Calculated properties

[r²SCAN] cubic MgPt (P2₁3): energy given off on taking up N2 = 0.15 eV per molecule, mass that the first step takes up as N2 = 2.8 %